First-principles data

MnNiP (P-62m) by r2SCAN => magnetic moment per atom 0.00 Bohr magnetons per atom
NiTi<sub>2</sub>N<sub>3</sub> (C2/m, No. 12) by r2SCAN => bulk modulus K 225 GPa
SrPt<sub>3</sub>Bi<sub>3</sub> (P6<sub>3</sub>/m, No. 176) by r2SCAN+rVV10 => interband ε<sub>2</sub> averaged over 800–2500 nm 30
Zn<sub>2</sub>InGaO<sub>5</sub> (P6<sub>3</sub>/mmc, No. 194), calculated at 600 K by r2SCAN => ω at 50% κ<sub>ph</sub> accumulation 71 cm^-1, ω at 90% κ<sub>ph</sub> accumulation 176 cm^-1
Rb2BaPu2O7 (I4/mmm) by r2SCAN => E_above_hull 0.0 meV atom⁻¹, atomization energy per atom 5.33 eV atom⁻¹, ρ 7.06 g cm⁻³, SOC-corrected formation energy -2.879 eV atom⁻¹
Pt<sub>12</sub>AgGa<sub>3</sub> (P4/mmm, No. 123) by r2SCAN => interband ε<sub>2</sub> at 0.5 eV 71, interband ε<sub>2</sub> at 0.75 eV 65, interband ε<sub>2</sub> at 1 eV 45, interband ε<sub>2</sub> at 1.25 eV 33, interband ε<sub>2</sub> at 1.5 eV 29, interband ε<sub>2</sub> at 2 eV 33
SrMg<sub>2</sub>FeH<sub>8</sub> (P-3m1, No. 164) by r2SCAN => 298 K rms displacement ⟨u_c²⟩^(1/2) of hydrogen atoms 0.148 angstrom, u<sub>rms</sub>,⊥c(H, 298 K) 0.155 angstrom
BaCrRuP<sub>2</sub> (I-4m2, No. 119) by r2SCAN (remark: metallic, and in good metals electrons carry most of the heat) => Pugh's ratio B/G 1.82, longitudinal wave speed c<sub>L</sub> 4.93 km/s, shear sound velocity 2.77 km/s, v<sub>m</sub> 3.09 km/s, T<sub>D</sub> 338 K, κ<sub>L</sub>,min 0.79 W/(m·K)